{"compound": "tetragonal Sr₂NiSbO₆", "space_group": "I4/m, No. 87", "system": "at 600 kelvin", "method": "r2SCAN+U", "phonon frequency at 50% of cumulative κ_lat (grain size 100 nm) [1/cm]": 85, "phonon frequency at 90% of cumulative κ_lat (grain size 100 nm) [1/cm]": 332}
{"compound": "orthorhombic GaVO₄", "space_group": "Cmcm, No. 63", "system": "at 300 kelvin", "method": "r²SCAN", "phonon frequency at 50% of cumulative κ_lat (grain size 100 nm) [1/cm]": 108, "phonon frequency at 90% of cumulative κ_lat (grain size 100 nm) [1/cm]": 296}
{"compound": "rhombohedral CsICl₂", "space_group": "R-3m, No. 166", "system": "at 300 kelvin", "method": "r2SCAN+rVV10", "phonon frequency at 50% of cumulative κ_lat (grain size 100 nm) [1/cm]": 39, "phonon frequency at 90% of cumulative κ_lat (grain size 100 nm) [1/cm]": 243}
{"compound": "antifluorite K₂Te", "system": "at 300 kelvin", "method": "r2SCAN+rVV10", "phonon frequency at 50% of cumulative κ_lat (grain size 100 nm) [1/cm]": 47, "phonon frequency at 90% of cumulative κ_lat (grain size 100 nm) [1/cm]": 105}
{"compound": "Dy2O2(SO4)", "space_group": "C2/c", "system": "at 600 K", "method": "r²SCAN", "phonon frequency at 50% of cumulative κ_lat (grain size 100 nm) [1/cm]": 88, "phonon frequency at 90% of cumulative κ_lat (grain size 100 nm) [1/cm]": 501}
{"compound": "defect chalcopyrite HgGa2S4", "space_group": "I-4", "system": "at 300 K", "method": "r²SCAN", "phonon frequency at 50% of cumulative κ_lat (grain size 100 nm) [1/cm]": 43, "phonon frequency at 90% of cumulative κ_lat (grain size 100 nm) [1/cm]": 121}
{"compound": "MnAlSi", "space_group": "Pnma", "system": "at 300 K", "method": "r²SCAN", "phonon frequency at 50% of cumulative κ_lat (grain size 100 nm) [1/cm]": 184, "phonon frequency at 90% of cumulative κ_lat (grain size 100 nm) [1/cm]": 329}
{"compound": "CdZn2O3", "space_group": "Cc", "system": "at 300 K", "method": "r²SCAN", "phonon frequency at 50% of cumulative κ_lat (grain size 100 nm) [1/cm]": 68, "phonon frequency at 90% of cumulative κ_lat (grain size 100 nm) [1/cm]": 175}
{"compound": "LaPS", "space_group": "Pnma", "system": "at 300 K", "method": "r²SCAN", "phonon frequency at 50% of cumulative κ_lat (grain size 100 nm) [1/cm]": 90, "phonon frequency at 90% of cumulative κ_lat (grain size 100 nm) [1/cm]": 241}
{"compound": "monoclinic Cs₂UO₂Se₂", "space_group": "C2/m, No. 12", "system": "at 600 kelvin", "method": "r2SCAN+rVV10", "phonon frequency at 50% of cumulative κ_lat (grain size 100 nm) [1/cm]": 37, "phonon frequency at 90% of cumulative κ_lat (grain size 100 nm) [1/cm]": 160}
{"compound": "Ba2CoNbO6", "space_group": "I4/mmm", "system": "at 600 K", "method": "r2SCAN+U", "phonon frequency at 50% of cumulative κ_lat (grain size 100 nm) [1/cm]": 109, "phonon frequency at 90% of cumulative κ_lat (grain size 100 nm) [1/cm]": 296}
{"compound": "La2ZrS5", "space_group": "Pnma", "system": "at 300 K", "method": "r²SCAN", "phonon frequency at 50% of cumulative κ_lat (grain size 100 nm) [1/cm]": 55, "phonon frequency at 90% of cumulative κ_lat (grain size 100 nm) [1/cm]": 146}
{"compound": "BiIn2Se4", "space_group": "P4/nnc", "system": "at 300 K", "method": "r2SCAN+rVV10", "phonon frequency at 50% of cumulative κ_lat (grain size 100 nm) [1/cm]": 32, "phonon frequency at 90% of cumulative κ_lat (grain size 100 nm) [1/cm]": 112}
{"compound": "rhombohedral P₂TeSe₆", "space_group": "R3, No. 146", "system": "at 300 kelvin", "method": "r2SCAN+rVV10", "phonon frequency at 50% of cumulative κ_lat (grain size 100 nm) [1/cm]": 33, "phonon frequency at 90% of cumulative κ_lat (grain size 100 nm) [1/cm]": 105}
{"compound": "Sm3Cu3Sb4", "space_group": "I-43d", "system": "at 600 K", "method": "r²SCAN", "phonon frequency at 50% of cumulative κ_lat (grain size 100 nm) [1/cm]": 49, "phonon frequency at 90% of cumulative κ_lat (grain size 100 nm) [1/cm]": 123}
{"compound": "orthorhombic MoCr₂Si₆", "space_group": "C222, No. 21", "system": "at 300 kelvin", "method": "r²SCAN", "phonon frequency at 50% of cumulative κ_lat (grain size 100 nm) [1/cm]": 165, "phonon frequency at 90% of cumulative κ_lat (grain size 100 nm) [1/cm]": 307}
{"compound": "orthorhombic Al₅As₃Se₃", "space_group": "Pmm2, No. 25", "system": "at 600 kelvin", "method": "r²SCAN", "phonon frequency at 50% of cumulative κ_lat (grain size 100 nm) [1/cm]": 77, "phonon frequency at 90% of cumulative κ_lat (grain size 100 nm) [1/cm]": 139}
{"compound": "LaBiO3", "space_group": "R-3", "system": "at 300 K", "method": "r²SCAN", "phonon frequency at 50% of cumulative κ_lat (grain size 100 nm) [1/cm]": 48, "phonon frequency at 90% of cumulative κ_lat (grain size 100 nm) [1/cm]": 289}
{"compound": "orthorhombic BaBe₂(BO₃)₂", "space_group": "Fddd, No. 70", "system": "at 300 kelvin", "method": "r²SCAN", "phonon frequency at 50% of cumulative κ_lat (grain size 100 nm) [1/cm]": 105, "phonon frequency at 90% of cumulative κ_lat (grain size 100 nm) [1/cm]": 528}
{"compound": "γ-Li₃VO₄", "system": "at 600 kelvin", "method": "r²SCAN", "phonon frequency at 50% of cumulative κ_lat (grain size 100 nm) [1/cm]": 87, "phonon frequency at 90% of cumulative κ_lat (grain size 100 nm) [1/cm]": 231}
{"compound": "monoclinic Ca₂Mg(BO₃)₂", "space_group": "C2/m, No. 12", "system": "at 300 kelvin", "method": "r²SCAN", "phonon frequency at 50% of cumulative κ_lat (grain size 100 nm) [1/cm]": 118, "phonon frequency at 90% of cumulative κ_lat (grain size 100 nm) [1/cm]": 330}
{"compound": "monoclinic Sn₂WO₅", "space_group": "P2₁/c, No. 14", "system": "at 600 kelvin", "method": "r2SCAN+rVV10", "phonon frequency at 50% of cumulative κ_lat (grain size 100 nm) [1/cm]": 33, "phonon frequency at 90% of cumulative κ_lat (grain size 100 nm) [1/cm]": 338}
{"compound": "příbramite (CuSbSe₂)", "system": "at 300 kelvin", "method": "r2SCAN+rVV10", "phonon frequency at 50% of cumulative κ_lat (grain size 100 nm) [1/cm]": 35, "phonon frequency at 90% of cumulative κ_lat (grain size 100 nm) [1/cm]": 74}
{"compound": "double perovskite Ca₂FeSbO₆", "system": "at 600 kelvin", "method": "r2SCAN+U", "phonon frequency at 50% of cumulative κ_lat (grain size 100 nm) [1/cm]": 89, "phonon frequency at 90% of cumulative κ_lat (grain size 100 nm) [1/cm]": 258}